Formula	Space group	System	Theory	Remark	Result
tetragonal BaGe₂As₂	P4₂mc, tetragonal	Hᵢ, in the growth that favours it most	r2SCAN+rVV10 with HSE06 band edges	-	defect formation energy at the valence band maximum (q = +1) 1.17 eV; defect formation energy at the valence band maximum (q = -1) 2.00 eV
orthorhombic Sn₂CuBa	Cmcm, orthorhombic	-	r²SCAN	-	ε′(633 nm) 9.2; imaginary relative permittivity (2nk) at 633 nm 21
Hf on GaN(10-10)	-	-	r²SCAN	-	interfacial energy per unit area (γ_int) -3.07 J/m^2
La2Zn4Ga3Ge	P-4m2	-	r²SCAN	-	reflectivity at 450 nm 57 %; reflectivity at 550 nm 59 %; reflectivity at 633 nm 58 %; reflectivity at 650 nm 57 %
monoclinic Cd₄Pb₆Se₄TeS₅	Pm, monoclinic	-	GGA-PBEsol	-	volume 25.0 A^3/atom
monoclinic HgCd₂Mg₂SeTe₄	Cm, monoclinic	-2% biaxial strain in the (010) plane	PET-MAD-S 1.6+D3(BJ) (machine-learned potential)	-	lowest zone-centre optic mode frequency (negative when imaginary) 22.52 cm⁻¹
tetragonal GaZnRh₄Fe₂	P4/mmm, tetragonal	-	r²SCAN	-	(ρλ)_max (worst transport axis) 27.5 ×10⁻¹⁶ Ω m²; transport spin polarisation 90 %
Nb6FePt	Pm-3	-	r²SCAN	-	Nb 4d partial density of states at the Fermi level per eV per Nb atom 0.70; Fe 3d partial density of states at the Fermi level per eV per Fe atom 0.56; Pt 5d partial density of states at the Fermi level per eV per Pt atom 0.30
hexagonal NiZr₅Sb₃	P6₃/mcm, hexagonal	double counting: fixed, bands: r2scan, kelvin: 600	r2SCAN+DMFT at 600 K with a fixed double counting, paramagnetic	-	charge gap of the paramagnetic DMFT solution 0.0 eV; effective mass enhancement from dynamical mean-field theory 1.03
cubic Al₃InAs₄	P4̄3m, cubic	-	r²SCAN	-	crystal density 4.27 g/cm³; energy above the lowest-energy combination of other phases 12 meV/atom
orthorhombic FeCr₃Ta₄	Pmmm, orthorhombic	-	r²SCAN	-	Ta 5d partial density of states at the Fermi level per eV per Ta atom 0.33; Cr 3d partial density of states at the Fermi level per eV per Cr atom 0.80; Fe 3d partial density of states at the Fermi level per eV per Fe atom 0.39
monoclinic Ge₇S₃Se₄	Cm, monoclinic	-	GGA-PBEsol	-	a-axis lattice constant 6.664 Å; length of lattice vector b 3.853 Å; c 22.79 Å
RbMoBr6	C2/c	-	r2SCAN+U+rVV10	-	mean vibrational wavenumber of the Rb sublattice 75 cm⁻¹; mean vibrational wavenumber of the Mo sublattice 169 cm⁻¹; mean vibrational wavenumber of the Br sublattice 104 cm⁻¹
tetragonal HgI₂(001) on tetragonal HfO₂(001)	-	-	r2SCAN+rVV10 with HSE06 band edges	-	valence-band offset (film minus the substrate) 2.60 eV; conduction-band offset (film minus the substrate) -1.93 eV
cubic Fe₃Ge	Fm3̄m, cubic	V_{Ge}×, Ge-rich	r²SCAN	ends as Fe on Ge's site beside a vacancy of Fe	E_f (unrelaxed) 2.51 eV
Sc4S3	Cmmm	(201) surface	r²SCAN	-	work function φ 2.86 eV
trigonal IrNi₂Sc₃	P3̄m1, trigonal	-	r²SCAN	-	calculated band gap 0.00 eV
rhombohedral AgCa₂LiCl₆	R3, rhombohedral	-1% biaxial strain in the (0001) plane	HSE	-	volume 24.8 A^3/atom
monoclinic InTl₂Na₃I₆	C2/m, monoclinic	-	r2SCAN+rVV10	-	convex hull distance ΔE_hull 27 meV/atom; cohesive energy Ec 2.66 eV/atom; crystal density 5.04 g/cm³; formation enthalpy with spin-orbit coupling -0.999 eV/atom
monoclinic IrYCa	C2/m, monoclinic	-	r²SCAN	-	mean Bader atomic volume of calcium 16.0 Å³; mean Bader atomic volume of yttrium 24.5 Å³; mean Bader atomic volume of iridium 39.4 Å³
triclinic MgLaN₃	P1̄, triclinic	-	r²SCAN	-	G 58.1 GPa; elastic modulus 142 GPa; negative ratio of transverse to axial strain 0.22; crystal density 4.99 g/cm³; K 84.7 GPa; AU 0.51
BaCuPaSe4	P21/m	-	r2SCAN+rVV10	-	convex hull distance ΔE_hull 10 meV/atom; cohesive energy Ec 4.94 eV/atom; crystal density 6.92 g/cm³; formation enthalpy with spin-orbit coupling -1.520 eV/atom
Gd2CoSi2	C2/m	-	r²SCAN	-	volume dependence of the magnetic moment, ∂ln m/∂ln V 0.31; K 88.0 GPa
monoclinic TaAg₃I₂F₆	C2/m, monoclinic	-	r²SCAN	-	2p-projected electron count per F site in the occupied bands 5.5; occupied F 2p band center relative to the valence band maximum -4.83 eV
trigonal Bi₂PrLi₃	P3̄m1, trigonal	-	r2SCAN with spin–orbit coupling	The undoped crystal's own electrons and holes change the coefficient by 10 μV/K or more up to 10²⁰ per cm³ at 300 K, up to 10²⁰ at 600 K and up to 10²⁰ at 900 K, and the second set's often at heavier doping and lower temperature too. Those values, of which some even have their sign reversed, hang on the overlap, and on giving electrons and holes the same relaxation time. r2SCAN can close a real gap. In the DFT code and without spin-orbit coupling, HSE06 gives these bands no gap	S_undoped(300 K) with DOS scattering 21 uV/K; S_undoped(600 K) with DOS scattering 43 uV/K; S_undoped(900 K) with DOS scattering 50 uV/K
low quartz (silica)	-	nearest-neighbor As_{Si}–As_{Si} pair	HSE	the host may rearrange around As_Si–As_Si(-2)	net magnetic moment of the defect with charge -2 0 Bohr magnetons
orthorhombic CeLiRbO₃	Cmcm, orthorhombic	-	TASK	-	TASK-calculated energy separation between the lowest direct gap and the fundamental gap 0.09 eV
monoclinic tin selenohypodiphosphate	P2₁/c, monoclinic	V_{Se}, site 4e at 0.1 0.19 0.94	r2SCAN+rVV10 with HSE06 band edges	-	spectral width of the emission at T = 300 K (h⁺ capture, initial q = -2) 0.35 eV
ErOsB2	Pnma	-	r²SCAN	-	electronic density of states at the Fermi level N(EF) 0.35 per eV per atom
rhombohedral potassium iodate	R3c, rhombohedral	-	r²SCAN	-	electron effective mass in the ab plane 0.66 m0; electron effective mass along [001] 0.63 m0
orthorhombic Sn₂Na₂RbBr₇	Imm2, orthorhombic	-	HSE	-	calculated band gap 1.57 eV
RhRu2O6	C2/m	no spin	r²SCAN	-	crystal density 7.27 g/cm³; cohesive energy Ec 4.94 eV/atom; DOS at EF 0.76 per eV per atom